First-principles data

Q: What does r²SCAN+SOC give for p-type transport in ZnGa2Te2S2 (space group P1, #1)?
A: The Seebeck coefficient at 300 K (doping 1e+18 per cm³) is 515 μV/K, the Seebeck coefficient at 300 K (doping 1e+19 per cm³) is 320 μV/K, the Seebeck coefficient at 300 K (doping 1e+20 per cm³) is 146 μV/K and the Seebeck coefficient at 300 K (doping 1e+21 per cm³) is 50 μV/K.

Q: What does HSE06+SOC give for electrons in KCuZrS3 (space group Cmcm)?
A: The Seebeck coefficient at 300 K (doping 1e+18 per cm³) is -611 μV/K, the Seebeck coefficient at 300 K (doping 1e+19 per cm³) is -414 μV/K, the Seebeck coefficient at 300 K (doping 1e+20 per cm³) is -224 μV/K and the Seebeck coefficient at 300 K (doping 1e+21 per cm³) is -66 μV/K.

Task: estimate the HSE06+SOC result for p-type transport in Ba2Pt3O8 (space group C2/m, #12).
Answer: Seebeck coefficient at 300 K (doping 1e+18 per cm³) 609 μV/K, Seebeck coefficient at 300 K (doping 1e+19 per cm³) 411 μV/K, Seebeck coefficient at 300 K (doping 1e+20 per cm³) 218 μV/K and Seebeck coefficient at 300 K (doping 1e+21 per cm³) 67 μV/K

Q: What does HSE06+SOC give for p-type transport in AlN (space group F-43m, #216)?
A: The Seebeck coefficient at 300 K (doping 1e+18 per cm³) is 735 μV/K, the Seebeck coefficient at 300 K (doping 1e+19 per cm³) is 536 μV/K, the Seebeck coefficient at 300 K (doping 1e+20 per cm³) is 339 μV/K and the Seebeck coefficient at 300 K (doping 1e+21 per cm³) is 150 μV/K.

Task: estimate the r²SCAN+SOC result for p-type transport in SrAl2GeO6 (space group C2/c, #15).
Answer: Seebeck coefficient at 300 K (doping 1e+18 per cm³) 596 μV/K, Seebeck coefficient at 300 K (doping 1e+19 per cm³) 399 μV/K, Seebeck coefficient at 300 K (doping 1e+20 per cm³) 209 μV/K and Seebeck coefficient at 300 K (doping 1e+21 per cm³) 71 μV/K

Q: What does HSE06+SOC give for n-type carriers in PbO (space group Pnma, #62)?
A: The Seebeck coefficient at 300 K (doping 1e+18 per cm³) is -436 μV/K, the Seebeck coefficient at 300 K (doping 1e+19 per cm³) is -247 μV/K, the Seebeck coefficient at 300 K (doping 1e+20 per cm³) is -104 μV/K and the Seebeck coefficient at 300 K (doping 1e+21 per cm³) is -24 μV/K.

Q: What does HSE06+SOC give for n-type carriers in CaNb2O6 (space group Pbam, #55)?
A: The Seebeck coefficient at 300 K (doping 1e+18 per cm³) is -494 μV/K, the Seebeck coefficient at 300 K (doping 1e+19 per cm³) is -298 μV/K, the Seebeck coefficient at 300 K (doping 1e+20 per cm³) is -126 μV/K and the Seebeck coefficient at 300 K (doping 1e+21 per cm³) is -35 μV/K.

Q: What does r²SCAN+SOC give for n-type carriers in skutterudite RhSb3 (remark: The undoped crystal's own electrons and holes change the coefficient by 10 μV/K or more up to 10¹⁹ per cm³ at 300 K, up to 10²⁰ at 600 K and up to 10²⁰ at 900 K, and the second set's often at heavier doping and lower temperature too. Those values, of which some even have their sign reversed, hang on the gap, and on giving electrons and holes the same relaxation time. HSE06 gives these bands a gap of 0.09 eV)?
A: The Seebeck coefficient at 300 K (doping 1e+18 per cm³) is -48 μV/K, the Seebeck coefficient at 300 K (doping 1e+19 per cm³) is -237 μV/K, the Seebeck coefficient at 300 K (doping 1e+20 per cm³) is -174 μV/K and the Seebeck coefficient at 300 K (doping 1e+21 per cm³) is -57 μV/K.

Task: estimate the r²SCAN+SOC result for p-type transport in (NH4)2SrFe(CN)6 (space group P2_1/c, #14) (remark: The holes are so heavy that they may hop rather than move in bands, which the calculation assumes).
Answer: Seebeck coefficient at 300 K (doping 1e+18 per cm³) 769 μV/K, Seebeck coefficient at 300 K (doping 1e+19 per cm³) 571 μV/K, Seebeck coefficient at 300 K (doping 1e+20 per cm³) 372 μV/K and Seebeck coefficient at 300 K (doping 1e+21 per cm³) 172 μV/K

Task: estimate the HSE06+SOC result for n-type carriers in MgSc2SnO6 (space group R3, #146).
Answer: Seebeck coefficient at 300 K (doping 1e+18 per cm³) -410 μV/K, Seebeck coefficient at 300 K (doping 1e+19 per cm³) -219 μV/K and Seebeck coefficient at 300 K (doping 1e+20 per cm³) -73 μV/K

Q: What does r²SCAN+SOC give for n-type carriers in Ba2AgSi3 (space group Fddd, #70) (remark: The undoped crystal's own electrons and holes change the coefficient by 10 μV/K or more up to 10¹⁹ per cm³ at 300 K, up to 10²⁰ at 600 K and up to 10²⁰ at 900 K, and the second set's often at heavier doping and lower temperature too. Those values hang on the gap, and on giving electrons and holes the same relaxation time. r2SCAN usually makes a gap too narrow)?
A: The Seebeck coefficient at 300 K (doping 1e+18 per cm³) is -17 μV/K, the Seebeck coefficient at 300 K (doping 1e+19 per cm³) is -126 μV/K, the Seebeck coefficient at 300 K (doping 1e+20 per cm³) is -161 μV/K and the Seebeck coefficient at 300 K (doping 1e+21 per cm³) is -50 μV/K.

Task: estimate the HSE06+SOC result for p-type transport in TlScS2 (space group P6_3/mmc, #194).
Answer: Seebeck coefficient at 300 K (doping 1e+18 per cm³) 385 μV/K, Seebeck coefficient at 300 K (doping 1e+19 per cm³) 196 μV/K and Seebeck coefficient at 300 K (doping 1e+20 per cm³) 59 μV/K

Task: estimate the HSE06+SOC result for n-type carriers in Na2HgO2 (space group I4/mmm, #139).
Answer: Seebeck coefficient at 300 K (doping 1e+18 per cm³) -607 μV/K, Seebeck coefficient at 300 K (doping 1e+19 per cm³) -408 μV/K, Seebeck coefficient at 300 K (doping 1e+20 per cm³) -212 μV/K and Seebeck coefficient at 300 K (doping 1e+21 per cm³) -45 μV/K

Q: What does r²SCAN+SOC give for n-type carriers in Ga2GeTe (space group I-42d, #122) (remark: The undoped crystal's own electrons and holes change the coefficient by 10 μV/K or more up to 10¹⁸ per cm³ at 900 K, and the second set's often at heavier doping and lower temperature too. Those values hang on the gap, and on giving electrons and holes the same relaxation time. r2SCAN usually makes a gap too narrow. HSE06 gives these bands a gap of 1.00 eV)?
A: The Seebeck coefficient at 300 K (doping 1e+18 per cm³) is -160 μV/K, the Seebeck coefficient at 300 K (doping 1e+19 per cm³) is -152 μV/K and the Seebeck coefficient at 300 K (doping 1e+20 per cm³) is -86 μV/K.

Q: What does HSE06+SOC give for p-type transport in La2Ti2O7 (space group C2/m, #12)?
A: The Seebeck coefficient at 300 K (doping 1e+18 per cm³) is 676 μV/K, the Seebeck coefficient at 300 K (doping 1e+19 per cm³) is 479 μV/K, the Seebeck coefficient at 300 K (doping 1e+20 per cm³) is 290 μV/K and the Seebeck coefficient at 300 K (doping 1e+21 per cm³) is 130 μV/K.

Task: estimate the r²SCAN+SOC result for p-type transport in Cd3BeSe4 (space group P-43m, #215).
Answer: Seebeck coefficient at 300 K (doping 1e+18 per cm³) 594 μV/K, Seebeck coefficient at 300 K (doping 1e+19 per cm³) 396 μV/K, Seebeck coefficient at 300 K (doping 1e+20 per cm³) 206 μV/K and Seebeck coefficient at 300 K (doping 1e+21 per cm³) 81 μV/K